DFT results

Within WC, AlAu₂NaF₆ (R3̄) is found to have a unit-cell volume (hexagonal axes) of 387.7 Å³ and a number of atoms in the cell of 30. Al₃Mo₃NbTi (Pmm2) was studied in DFT (PBEsol), where its cell volume (8 atoms) equals 123.6 Å³. Within r2SCAN+SOC, NaRh3B (P6/mmm) is found to have a conventional cell volume of 138.7 Å³ and a number of formula units Z of 2. Ni₂CoGe₄ (R3̄m) was studied in r2SCAN meta-GGA, where its cell volume (hexagonal axes) equals 299.0 Å³, its number of atoms in the cell equals 21 and its volume per atom equals 14.24 Å³. Ag₅F₄Br (I4/m) was studied in HSE06 hybrid DFT, where its conventional cell volume equals 344.3 Å³ and its number of atoms in the cell equals 20. Within DFT (PBEsol), ordered Cd₀.₄Zn₀.₆S (R3m) is found to have a unit cell volume (hexagonal axes) of 641.0 Å³ and a number of atoms in the cell of 30. Within vdW-DF3-opt2, BiBa₆B₃S₁₂ (P2₁/c) is found to have a cell volume V (88 atoms) of 2196 Å³ and a volume per atom of 24.96 Å³. SnRbP (P6₃mc) was studied in r2SCAN meta-GGA, where its cell volume (6 atoms) equals 189.3 Å³. SbSc₃Se₆ (P2₁/m) was studied in r2SCAN+D3(BJ), where its volume of the conventional unit cell (20 atoms) equals 472.5 Å³ and its volume per atom equals 23.62 Å³. Within HSE06+D3, Co₃LuB₂ (P6/mmm) is found to have a volume of the conventional unit cell of 62.76 Å³ and a number of atoms in the cell of 6. Within rigid-ion Morse (force field), Al₁₀CuLiO₁₆ (P2/m) is found to have a volume of the unit cell (28 atoms) of 238.1 Å³ and a volume per atom of 8.503 Å³. AlSiCN (P3m1) was studied in DFT (PBEsol), where its conventional cell volume (Z = 1) equals 41.68 Å³ and its volume per atom equals 10.42 Å³. Co₂Ta (P1̄) was studied in SevenNet-0 (machine-learned potential), where its volume of the unit cell equals 76.49 Å³ and its number of atoms in the cell equals 6. CdPbS₂ (P3m1) was studied in r2SCAN meta-GGA, where its unit cell volume (4 atoms) equals 119.8 Å³. Within r2SCAN meta-GGA, Al₂IrY (Cmcm) is found to have a volume of the unit cell of 305.0 Å³ and a number of atoms in the cell of 16. ordered Al₀.₅In₀.₅ (Pmma) was studied in r2SCAN meta-GGA, where its volume of the unit cell equals 85.28 Å³ and its number of atoms in the cell equals 4. ordered AgAlTe₀.₅S₁.₅ (C2) was studied in r2SCANh, where its cell volume V equals 372.8 Å³, its number of atoms in the cell equals 16 and its volume per atom equals 23.30 Å³. Within rigid-ion Morse (force field), SnSiO4 (P2) is found to have a volume of the unit cell (18 atoms) of 288.6 Å³ and a volume per atom of 16.03 Å³. Ag₃RbCs₂Sb₂ (R3̄m) was studied in r2SCAN+rVV10, where its volume of the unit cell (hexagonal axes, 24 atoms) equals 853.9 Å³. Within rSCAN, Fe5CoNi2B8 (Pm) (remark: doubtful) is found to have a volume of the unit cell (Z = 1) of 128.1 Å³. Within DFT-LDA, GaCoRuTi (F4̄3m) is found to have a unit cell volume of 199.8 Å³, a number of formula units Z of 4 and a volume per atom of 12.49 Å³. Within r2SCAN+rVV10, chalcopyrite CdGeAs2 (I-42d) is found to have a unit-cell volume (16 atoms) of 398.9 Å³ and a volume per atom of 24.93 Å³. Within DFT-LDA, GeTe₂ (I4̄2d) is found to have a volume of the conventional unit cell of 366.6 Å³, a number of formula units Z of 4 and a volume per atom of 30.55 Å³. Mn2NbSi (Fm-3m) was studied in r2SCAN meta-GGA, where its cell volume V equals 224.6 Å³, its number of formula units Z equals 4 and its volume per atom equals 14.04 Å³.